Simulation summary

When Rh2ZnIn2 (Immm) is calculated with r2SCAN, the incompressibility is 138 GPa.

When NiZr2O5 (Cmcm) is calculated with r2SCAN+U, the V/N is 13.4 Å3/atom.

When AgReBr6 (R-3) is calculated with r2SCAN, the site-averaged Re spin moment (incl. induced contributions) is 1.99 μB.

When Ba4Tb2Cd3S10 (Cmc21) is calculated with r2SCAN+rVV10, the DOS-weighted average of E − E_VBM over occupied S 3p states is -1.63 eV.

We ran HSE06 on ZnSiSb2 (I-42d) and found that its electron band mass is 0.16 m₀.

We ran r2SCAN on AgIn2 (I41/amd) and found that its N_4d(E_F) of Ag in states/(eV·Ag atom) is 0.052, its N_5s(E_F) of In in states/(eV·In atom) is 0.11 and its N_5p(E_F) of In in states/(eV·In atom) is 0.36.

When NaAgPuBr6 (P-31c) is calculated with r2SCAN+U, the shortest Pu–Br distance is 2.77 Å, the shortest Ag–Br distance is 2.88 Å and the shortest Na–Br distance is 2.95 Å.

We ran PBEsol on TiCo2Ni (Cmmm) and found that its D(E) averaged from about 0.4 eV below to about 0.4 eV above E_F is 0.999 states/eV per atom, its DOS spin polarization near E_F is -41.36 %, its highest Γ-point phonon frequency of the simulation cell is 295.2 1/cm and its largest atomic spin magnetic moment is 0.880 μB.

We ran r2SCAN on La2AlSn2 (Immm) and found that its net spin moment with SOC is 0.59 μB per formula unit.

When HfScAg8 (P4/m) is calculated with OFR2, the V/N is 17.2 Å3/atom.

When La2B3C2 (P2/m) is calculated with r2SCAN, the lanthanum 5d occupation number per atom is 1.8, the E_F-referenced center of mass of the occupied La 5d partial DOS is -2.73 eV, the lanthanum 4f occupation number per atom is 0.2, the E_F-referenced center of mass of the occupied La 4f partial DOS is -1.78 eV, the boron 2p occupation number per atom is 2.3 and the E_F-referenced center of mass of the occupied B 2p partial DOS is -4.52 eV.

When the (011) surface of Zn3(AsO4)2 (P21/c) (ending in O (out of AsO) over Zn, O, As (out of AsO) and O, from the bulk band edges) is calculated with r2SCAN, the E_vac − E_CBM is 5.05 eV.

We ran r2SCAN+rVV10 on cubic Y2O3(110) covered by orthorhombic Ca2Si(011) and found that its interface separation energy is 1.38 J m-2, its minimum atom–atom distance between film and substrate is 2.21 Å and its interface dipole barrier is 1.24 eV.

We ran r2SCAN on Sc2Pt2InGa3 (Cm) and found that its elastic stiffness C11 is 211 GPa, its elastic stiffness C12 is 83.5 GPa, its elastic stiffness C13 is 82.2 GPa, its elastic stiffness C22 is 201 GPa, its elastic stiffness C23 is 115 GPa and its elastic stiffness C33 is 145 GPa.

When Ti4MoPd3 (P4/mmm) is calculated with r2SCAN, the normalized volume derivative of the magnetic moment, (V/M)(dM/dV) is 2.67 and the incompressibility K is 162 GPa.

When Ba5CaAu4 (C2/m) is calculated with r2SCAN, the elastic stiffness C11 is 39.2 GPa, the elastic stiffness C12 is 10.8 GPa, the elastic stiffness C13 is 12.5 GPa, the elastic stiffness C22 is 33.5 GPa, the elastic stiffness C23 is 16.1 GPa and the elastic stiffness C33 is 25.8 GPa.

We ran PBEsol on YPt2Ga2 (P4/nmm) and found that its V/N is 17.9 Å3/atom.

When WFe2Pt (I-4m2) is calculated with LDA, the E_form is -0.15 eV/atom.

When tetragonal OsAl2(001) covered by hexagonal Ti3AlC2(0001) is calculated with r2SCAN+rVV10, the minimum atom–atom distance between film and substrate is 2.55 Å and the interface dipole barrier is 1.41 eV.

When AuInO2 (R-3m) (on the lattice of AgInO2) is calculated with PBEsol, the frequency of the lowest Γ-point optical mode (negative values denote imaginary frequencies) is 94.78 1/cm.

We ran r2SCAN on the (121) facet of Co4Pt (I4/m) (Co4Pt-terminated, with Co4Pt beneath) and found that its magnetization integrated within the sphere around each topmost Co atom is 2.08 μB and its magnetization integrated within the sphere around each topmost Pt atom is 0.40 μB.

When La3Au4Ga4 (Immm) is calculated with r2SCAN, the average QTAIM charge of La is 1.63 e, the average QTAIM charge of Au is -1.29 e and the average QTAIM charge of Ga is 0.06 e.

As measured, MoN (hexagonal) has a density of 9.18 g/cm³ (theoretical (full) density). We ran r2SCAN on delta-molybdenum mononitride (P63mc) and found that its ρ is 9.09 g/cm^3, its cohesive energy is 5.72 eV/atom and its Fermi-level density of states is 0.34 per eV per atom.

When Sr2BiRuO6 (P21/c) is calculated with r2SCAN, the electron band mass is 0.67 m₀.

We ran r2SCAN on Hf5S8 (R-3m) and found that its unscreened intraband plasma energy is 3.99 eV, its lowest principal unscreened plasma frequency is 3.76 eV, its first (lowest) plasmon energy is 20.66 eV, its plasmonic quality factor −ε_1/ε_2 at 633 nm is 0.21, its solar absorptivity of the opaque material is 57 % and its T_vis of a 10 nm film is 76 %.

We ran r2SCAN on zinc molybdate (ZnMoO4) (P2/c) (at 300 K) and found that its upper cut-off frequency enclosing 50% of the integrated spectral thermal conductivity κ(ω) for 100 nm grains is 100 1/cm and its upper cut-off frequency enclosing 90% of the integrated spectral thermal conductivity κ(ω) for 100 nm grains is 374 1/cm.

We ran r2SCAN on AgCuF3 (P63/mmc) and found that its electron DOS mass m_de is 2.8 m₀, its CB effective density of states at 300 K is 1.2e+20 cm⁻³, its CB1–CB2 separation within the CBM spin channel is 0.00 eV, its valence-band hole effective mass is 7.6 m₀, its DOS effective mass m*_DOS (holes) is 15 m₀ and its N_V (300 K) is 1.5e+21 cm⁻³.

When Pt2Cu5Ga (Pbam) is calculated with r2SCAN, the mean atoms-in-molecules (AIM) basin volume for Pt is 18.1 Å³, the mean atoms-in-molecules (AIM) basin volume for Cu is 11.0 Å³ and the mean atoms-in-molecules (AIM) basin volume for Ga is 11.1 Å³.

When LiB(OH)4 (Pbca) is measured, the density is 1.79 g/cm³. When lithium metaborate dihydrate (LiB(OH)4) (Pbca) is calculated with r2SCAN, the ΔE_hull is 0.0 meV atom⁻¹, the cohesive energy is 4.51 eV/atom and the ρ is 1.87 g/cm^3.

We ran r2SCAN+U on CsFeF4 (P4/nmm) and found that its ΔE_hull is 0.0 meV atom⁻¹ and its ρ is 4.40 g/cm^3.

When MgCd2Se3 (Imm2) is calculated with r2SCAN+SOC, the Seebeck coefficient at zero doping and 900 K with 1/τ(E) ∝ DOS(E) is -913 uV/K.

When wolframite-type ScNbO4 (P2/c) is calculated with r2SCAN, the phonon cutoff frequency is 850 1/cm, the frequency of the uppermost LO branch as q → 0 is 850 1/cm, the average phonon wavenumber is 380 1/cm, the Debye temperature from the mean phonon frequency is 728 K, the largest phonon DOS gap is 0 1/cm and the zero-point energy correction is 70.6 meV atom⁻¹.